Calculated properties

Q: What does PBEsol+DMFT give for a (110) film of WIr3Co2 (slab thickness of about 8 Å, surface indexed in the ordered cell)?
A: The γ_el is 38.406 mJ/(mol K²).

Q: What does PBEsol+DMFT give for a (001) film of NiPt (around 8 Å in thickness)?
A: The γ_el is 15.052 mJ/(mol K²).

Task: estimate the PBEsol+DMFT result for ordered Hf0.5Zr0.5Fe2 (P-3m1, no. 164).
Answer: γ_el 35.31 mJ/(mol K²)

Q: What does PBEsol+DMFT give for IrCo5Ag2 (Amm2, no. 38) (uniaxially strained by -0.5% along [001])?
A: The γ_el is 249.36 mJ/(mol K²).

Task: estimate the PBEsol+DMFT result for a sheet of 2H-vanadium diselenide (VSe2) (P6_3/mmc, no. 194) (number of layers: 3).
Answer: γ_el 16.548 mJ/(mol K²)

Q: What does PBEsol+DMFT give for VSSe (P6_3mc, no. 186)?
A: The γ_el is 13.242 mJ/(mol K²).

Q: What does PBEsol+DMFT give for a sheet of HfMoSn2Se8 (C2/m, no. 12) (number of layers: 2) (remark: not the ground state)?
A: The γ_el is 34.13 mJ/(mol K²).

Task: estimate the PBEsol+DMFT result for C40 TiSi2 (P6222) (+0.5% uniaxial strain along [1-100]).
Answer: γ_el 3.183 mJ/(mol K²)
In the lab, unstrained TiSi2 (face-centred orthorhombic, Fddd) shows a Sommerfeld coefficient of 3.36 mJ/(mol K²) (single crystal, low-temperature heat capacity).

Task: estimate the PBEsol+DMFT result for the (0001) surface of Co2Se3 (R-3c) (5.2 Å film).
Answer: γ_el 17.855 mJ/(mol K²)

Task: estimate the PBEsol+DMFT result for Ti2Ta2CoAl7 (Imm2, no. 44).
Answer: γ_el 20.88 mJ/(mol K²)

Q: What does PBEsol+DMFT give for a (10-11) film of molybdenum(III) oxide (Mo2O3) (around 10 Å in thickness)?
A: The γ_el is 7.890 mJ/(mol K²).

Task: estimate the PBEsol+DMFT result for niobium diphosphide (NbP2) (C2/m, no. 12) (-0.5% isotropic strain within the (001) plane).
Answer: γ_el 0.330 mJ/(mol K²)